PET-OMAD-S+D3(BJ) (machine-learned potential) gives ordered Sc$_{0.25}$Al$_{0.5}$Ga$_{0.25}$N (space group R-3m) a cell volume (hexagonal axes) of 218.1 Å³ and a number of atoms in the cell of 24.
r2SCAN+rVV10 gives CsAgMoS$_4$ (space group I-4) a unit cell volume (Z = 2) of 382.8 Å³.
EAM (force field) predicts that W$_4$Ti$_3$ (space group R3m) has a volume of the conventional unit cell (hexagonal axes, Z = 3) of 350.4 Å³.
GGA-PBEsol gives RaCr$_2$Bi$_2$ (space group I4/mmm) (remark: not the ground state) a unit cell volume (10 atoms) of 293.6 Å³.
WC gives CoNiSn (space group F-43m) (remark: not the ground state) a unit cell volume (Z = 4) of 184.9 Å³.
AM05 gives Mg3Hg3SeS5 (space group Cm) a volume of the conventional unit cell (24 atoms) of 602.2 Å³.
r2SCAN+rVV10 predicts that CuSc2InS4 (space group Cmcm) has a cell volume V (32 atoms) of 634.6 Å³.
LDA predicts that B$_2$AsP (space group P-4m2) has a conventional cell volume (4 atoms) of 49.14 Å³.
LDA predicts that C$_2$H$_4$FNS (space group P-1) has a cell volume V of 177.6 Å³ and a number of atoms in the cell of 18.
r²SCAN predicts that Ga2Se2Te (space group C2/m) has a unit cell volume of 249.8 Å³ and a number of atoms in the cell of 10.
r²SCAN gives ZrN (space group P6$_3$/mmc) a unit cell volume (4 atoms) of 48.24 Å³.
PET-OMAD-S (machine-learned potential) gives NaNbO3 (space group R3c) a unit cell volume (hexagonal axes, Z = 6) of 359.5 Å³ and a volume per atom of 11.98 Å³.
LDA gives LiMgPtSn (space group F-43m) a unit cell volume (16 atoms) of 256.1 Å³.
GGA-PBEsol predicts that Co$_2$Rh$_3$PtNi$_2$ (space group Cm) has a volume of the conventional unit cell of 197.5 Å³ and a number of atoms in the cell of 16.
GGA-PBE predicts that Ba$_2$IrAuGe$_2$ (space group P2$_1$) has a unit cell volume of 328.2 Å³ and a number of formula units Z of 2.
GGA-PBE predicts that α-Ti (space group P63/mmc) has a cell volume V of 34.60 Å³ and a number of atoms in the cell of 2.
MACE-MPA-0 (machine-learned potential) gives YScGa (space group P4/nmm) a cell volume (Z = 2) of 145.8 Å³ and a volume per atom of 24.31 Å³.
HSE gives CuScW$_2$O$_8$ (space group C2/c) a unit-cell volume (48 atoms) of 558.2 Å³.
r²SCAN predicts that ZrNb$_2$H$_4$ (space group I4$_1$/a) has a conventional cell volume of 274.4 Å³, a number of atoms in the cell of 28 and a volume per atom of 9.800 Å³.
LDA gives Cu$_3$Sn (space group P6$_3$/mmc) a unit cell volume (8 atoms) of 107.9 Å³ and a volume per atom of 13.49 Å³.
LDA predicts that PtIr3GeSi3 (space group Pm) has a unit cell volume of 115.7 Å³ and a number of atoms in the cell of 8.
r²SCAN predicts that Zr3H4 (space group Fd-3m) has a unit cell volume (Z = 8) of 652.4 Å³.
PET-OMat-S (machine-learned potential) predicts that Rh (space group Fm-3m) has a conventional cell volume (4 atoms) of 56.16 Å³.
vdW-DF2 gives B2 TiOs (space group Pm-3m) a unit cell volume of 31.42 Å³ and a number of formula units Z of 1.